Li2HgBr4 [I-42m], at 1.5 GPa by r2SCAN meta-GGA => volume 26.8 Å³ per atom
Li2ZnSiO4 [Pmn21], at 300 K by r2SCAN meta-GGA => frequency below which heat is carried in 100 nm grains (50%) 91 cm-1, frequency below which heat is carried in 100 nm grains (90%) 239 cm-1
Cs2NiBr5 [I4mm] by PBE0 => largest spin moment on one atom 1.014 μB
C10H10F2S2 [P-1] by r2SCAN+rVV10 => bulk modulus 12 GPa